Simulation summary

With r2SCAN+rVV10, we obtain for HgCr2O4 in Fd-3m a unit cell volume (56 atoms) of 649.6 Å³.